crystal  space group  system  theory  remark  result  expt.
GaHfN  P3m1  -  r2SCAN  -  D_calc 10.11 g/cm^3; formation energy with respect to competing phases 227 meV/atom; energy of cohesion 5.72 eV per atom; density of states at the Fermi level 0.27 per eV per atom  -
RbTl₂LaSeS₂  P2₁/m  -  r²SCAN+rVV10  -  D_calc 5.56 g/cm^3; formation energy with respect to competing phases 34 meV/atom; energy of cohesion 4.04 eV per atom  -
amorphous tantalum germanium titanium oxide (Ge/(Ta+Ge+Ti) = 0.26, Ti/(Ta+Ge+Ti) = 0.22)  -  -  r²SCAN+rVV10  a learned potential made the glass  material density 6.02 g/cm^3  -
MgZnSe₂  P3m1  -  r2SCAN  elastically unstable  D_calc 4.57 g/cm^3  -
Sc₂WN₄  Pnma  -  r2SCAN  -  D_calc 5.99 g/cm^3; energy of cohesion 6.48 eV per atom  -
ZnHg₇SSe₇  P3m1  -  r2SCAN  -  D_calc 7.548 g/cm^3; mean distance to the closest neighbouring atom 2.614 Å; unit cell dimension a 4.294 Å; unit cell dimension c 28.31 Å; mean distance d_avg of the 4 nearest atoms from the Zn site 2.541 Å  -
amorphous tantalum lanthanum oxide (La/(Ta+La) = 0.41)  -  -  r²SCAN+rVV10  a learned potential made the glass  material density 7.34 g/cm^3  -
V2P2O7  C2/c  -  r²SCAN+U  -  D_calc 3.72 g/cm^3; formation energy with respect to competing phases 23 meV/atom  -
W₂MnB₂  P4/mbm  -  r2SCAN  -  D_calc 13.91 g/cm^3; formation energy with respect to competing phases -56 meV/atom; energy of cohesion 6.74 eV per atom; density of states at the Fermi level 0.33 per eV per atom  -
K₂HgSiTe₄  I-42m  -  r2SCAN  -  D_calc 5.02 g/cm^3; formation energy with respect to competing phases -6 meV/atom; energy of cohesion 2.65 eV per atom  -
Ca₂Zn₁₁CuGe₄  I4/mmm  -  r2SCAN  -  D_calc 6.391 g/cm^3; mean distance to the closest neighbouring atom 2.640 Å; unit cell dimension a 5.708 Å; unit cell dimension c 18.40 Å; mean interatomic distance between copper and its 6 nearest neighbouring atoms 2.630 Å; mean interatomic distance between zinc and its 6 nearest neighbouring atoms 2.643 Å  -
Ba8Pt3P  R-3m  -  r²SCAN+rVV10  -  D_calc 5.18 g/cm^3; formation energy with respect to competing phases 45 meV/atom; density of states at the Fermi level 0.53 per eV per atom  -
Nb₆CuAg₃  Amm2  -  r2SCAN  -  D_calc 9.120 g/cm^3; mean distance to the closest neighbouring atom 2.785 Å; unit cell dimension a 4.748 Å; lattice parameter b 4.748 Å; unit cell dimension c 15.26 Å; mean interatomic distance between copper and its 14 nearest neighbouring atoms 2.993 Å  -
Ti₂NbWC₄  P2/m  -  r2SCAN  -  D_calc 8.37 g/cm^3; formation energy with respect to competing phases 56 meV/atom; energy of cohesion 7.45 eV per atom; density of states at the Fermi level 0.35 per eV per atom  -
Sn₃S₄SeTe  P3m1  -  r²SCAN+D3(BJ)  -  D_calc 5.104 g/cm^3; mean distance to the closest neighbouring atom 2.650 Å; unit cell dimension a 3.751 Å; unit cell dimension c 18.45 Å; mean distance d_avg of the 6 nearest atoms from the Sn site 2.661 Å  -
Mg₆Se₅S  C2/m  -  r2SCAN  -  D_calc 3.98 g/cm^3; formation energy with respect to competing phases 18 meV/atom; energy of cohesion 3.65 eV per atom  -
SrCaCd₂  Fm-3m  -  r2SCAN  -  D_calc 4.808 g/cm^3; mean distance to the closest neighbouring atom 3.407 Å; unit cell dimension a 7.868 Å; mean distance d_avg of the 8 nearest atoms from the Cd site 3.407 Å  -
Mg₅VO₆  P-3m1  -  r2SCAN  -  D_calc 3.96 g/cm^3; formation energy with respect to competing phases 6 meV/atom; energy of cohesion 5.37 eV per atom  -
Ti₄CO₅  C2/m  -  r²SCAN+U  -  D_calc 4.30 g/cm^3  -
ErFe₃N₄  Pnma  NSP calculation  r2SCAN  -  D_calc 7.90 g/cm^3; density of states at the Fermi level 0.737 per eV per atom  -
sulfur(IV) oxide  Aea2  -  r²SCAN+rVV10  -  D_calc 2.09 g/cm^3; formation energy with respect to competing phases -32 meV/atom; energy of cohesion 3.99 eV per atom  SO2 (phase not stated): density 1.9 g/cm³
Mo4BS8Br3  P-6  -  r²SCAN+rVV10  -  D_calc 4.27 g/cm^3; formation energy with respect to competing phases 13 meV/atom; energy of cohesion 4.58 eV per atom  -
beta-arsenic(III) telluride  -  -  rev-vdW-DF2  -  D_calc 6.26 g/cm^3; formation energy with respect to competing phases -5 meV/atom  As2Te3 (monoclinic, C2/m): density 6 g/cm³ (single crystal, 293 K)
Ba5V5O14  P-3m1  -  r²SCAN+U  -  D_calc 5.53 g/cm^3; formation energy with respect to competing phases 3 meV/atom  -